| Formula | Space group | Functional | Remark | Result |
|---|---|---|---|---|
| CrPbSTe | R3m | r²SCAN | not the ground state | volume of the conventional unit cell (hexagonal axes, Z = 3) 289.9 Å³ |
| NiGeO3 | C2/c | r2SCAN+U+rVV10 | - | volume of the conventional unit cell 424.4 Å³; number of atoms in the cell 40; volume per atom 10.61 Å³ |
| LaBiCu2S4 | P21 | r²SCAN | - | volume of the conventional unit cell 333.4 Å³; number of formula units Z 2; volume per atom 20.84 Å³ |
| Au2NiIn | I4/mmm | r²SCAN | - | volume of the conventional unit cell 131.5 Å³; number of atoms in the cell 8 |
| V3MoGa2C2 | P3m1 | r²SCAN | - | volume of the conventional unit cell 97.12 Å³; number of atoms in the cell 8 |
| ordered Cs0.5Rb0.5PbCl3 | P4/mmm | MACE-MPA-0+D3(BJ) (machine-learned potential) | - | volume of the conventional unit cell 364.1 Å³; number of atoms in the cell 10 |
| ordered Sn0.125Si0.375Ge0.5 | Cm | CHGNet 0.3.0 (machine-learned potential) | - | volume of the conventional unit cell (16 atoms) 380.9 Å³ |
| FeSi-type ruthenium monosilicide | P213 | r²SCAN | - | volume of the conventional unit cell (Z = 4) 104.2 Å³; volume per atom 13.02 Å³ |
| ThCu2Ge2 | I4/mmm | r²SCAN | - | volume of the conventional unit cell 175.4 Å³; number of formula units Z 2; volume per atom 17.54 Å³ |
| FeCr2TiTe6 | P-31m | r²SCAN | - | volume of the conventional unit cell (Z = 1) 251.0 Å³; volume per atom 25.10 Å³ |
| Sr2PtNi3 | R-3m | GGA-PBEsol | - | volume of the conventional unit cell (hexagonal axes, 18 atoms) 305.4 Å³ |
| CaLaAgSeS2 | Pnma | r²SCAN | - | volume of the conventional unit cell 562.8 Å³; number of formula units Z 4; volume per atom 23.45 Å³ |
| UTiCl6 | C2/m | r2SCAN+U+rVV10 | - | volume of the conventional unit cell 424.6 Å³; number of formula units Z 2 |
| K3FeTi7O17 | Cm | PBE+U | - | volume of the conventional unit cell (Z = 2) 738.1 Å³; volume per atom 13.18 Å³ |
| beta-Na2S2 | P63/mmc | r2SCAN+D3 | - | volume of the conventional unit cell 170.2 Å³; number of atoms in the cell 8 |
| YScPt2 | P63/mmc | r²SCAN | - | volume of the conventional unit cell (Z = 2) 162.5 Å³ |